DFT results

CaLaRh2 (space group Fm-3m, No. 225) was studied in r²SCAN, where its states at the Fermi level equals 0.46 per eV per atom.